Simulation summary

thiospinel CuRh₂S₄
functional: RPBE
total spin moment: 0.00 μB/formula unit

MnMo₁₆W₁₅ (F-43m)
functional: r2SCAN meta-GGA
remark: the magnetic order is undecided
total spin moment: 2.96 μB per formula unit

lithium tetrathioantimonate (I-43m)
functional: r2SCAN meta-GGA
net moment per formula unit: 0.00 μB

Ag₃F₁₂Zn₄ (Im-3)
functional: r2SCAN meta-GGA
remark: the magnetic order is undecided
net moment per formula unit: 1.00 μB

Co₂FeNi₄Pd (Pmmm)
functional: r2SCAN meta-GGA
remark: another spin order may be lower
total magnetic moment per formula unit: 9.64 μB

YbCr2Si2 (I4/mmm)
functional: PBEsol+SOC
remark: 4f moments left out
total magnetic moment per formula unit: 0.42 μB

Cl₄F₂TiZr (I4/mmm)
functional: vdW-DF-C09
remark: another spin order may be lower
net moment per formula unit: 1.89 μB

Co₇Rh₂Ru₃ (P3m1)
functional: r2SCAN meta-GGA
remark: doubtful: two programs disagree under PBEsol; another spin order may be lower
net magnetic moment: 14.41 μB/formula unit

Bi₃LiO₆ (P2₁/c)
functional: r2SCAN+D4
net magnetic moment: 0.00 μB per formula unit

BaZnF4 (Cmc21)
functional: r2SCAN+rVV10
total spin moment: 0.00 μB per formula unit

Sr2AlSn5 (P4/mmm)
functional: r2SCAN meta-GGA
magnetic moment per formula unit: 0.00 μB

CrI₆MgRb (P312)
functional: HSE06 hybrid DFT
remark: another spin order may be lower
net magnetic moment: 3.00 μB/formula unit

BeCdSi2P4 (I-42m)
functional: DFT (PBE)
total magnetic moment: 0.00 μB/formula unit

tetragonal Mn2B (I4/mcm)
functional: r2SCAN meta-GGA
net moment per formula unit: 0.07 μB

Al₃Si₂ (Pmma)
functional: DFT (PBEsol)
net moment per formula unit: 0.00 μB

BaC₄Hf₈O₈ (P-3m1)
functional: r2SCAN meta-GGA
total magnetic moment: 0.00 μB/formula unit

ClInS (P2₁/c)
functional: r2SCAN+rVV10
magnetic moment per formula unit: 0.00 μB

AgAuO2 (P21/c)
functional: HSE06 hybrid DFT
total spin moment: 0.00 μB per formula unit

orthorhombic silicon(IV) sulfide (Ibam)
functional: r2SCAN+rVV10
net magnetic moment: 0.00 μB/formula unit

LuCoC (P42/mmc)
functional: DFT (PBEsol)
remark: the magnetic order is undecided
magnetic moment: 0.00 μB per formula unit

HgZr₃ (Pm-3n)
functional: r2SCAN+rVV10
net magnetisation: 0.00 μB per formula unit

filled skutterudite LaOs₄Sb₁₂
functional: optB86b-vdW
net moment per formula unit: 0.00 μB

CCrNTi (Pm)
functional: LAK
magnetic moment: 0.00 μB per formula unit

GeSbTi₆ (Pm-3)
functional: r2SCAN meta-GGA
magnetic moment: 5.42 μB/formula unit